Calculated properties

rVV10 predicts that a 2D slab of ScBi₂SbSe₆ (Cm) (1L) has a cleaving energy of 0.39 J/m2. HSE06 predicts that Ruddlesden-Popper Ba2ZrO4 (I4/mmm) has a calculated minimum direct energy gap of 4.79 eV and a bandgap calculated with spin–orbit coupling (SOC) of 4.61 eV. r²SCAN+rVV10 predicts that Y₄AlTe₃ (Cmmm) has a density of electronic states at ε_F of 0.43 per eV per atom. r²SCAN gives LiLa2VO6 (P-1) (remark: without LO-TO splitting) a maximum zone-center phonon frequency (no LO-TO splitting) of 882 cm⁻¹. HSE06 gives thiourea phase I (CH₄N₂S) a calculated minimum direct energy gap of 4.48 eV and a bandgap calculated with spin–orbit coupling (SOC) of 4.47 eV. r²SCAN gives ordered Cs₂Ga₂.₅Al₀.₅ (C2) an electric field gradient (EFG) V_zz at aluminum nuclei of -2.55 ×10²¹ V/m², a quadrupole asymmetry parameter for aluminum of 0.55, an absolute value of the nuclear quadrupole coupling constant of aluminum of 9.03 MHz and a highest ν_NQR(Al) of 2.57 MHz. r²SCAN+rVV10 predicts that Ba₂PdAu₃Sb₄ (P4̄m2) has a n(Ba 5p) per atom summed over filled states of 6.0, an E_F-referenced center of mass of the occupied Ba 5p partial DOS of -13.81 eV, a n(Pd 4d) per atom summed over filled states of 9.5, an E_F-referenced center of mass of the occupied Pd 4d partial DOS of -2.79 eV, a n(Au 5d) per atom summed over filled states of 9.7 and an E_F-referenced center of mass of the occupied Au 5d partial DOS of -5.10 eV. Experimentally, YCo (amorphous) has a saturation moment per atom of 0.3 μB (film, 4.2 K). WC gives YCo (Cmcm) (constrained to the YAl lattice) a net magnetization of 0.35 μB per atom.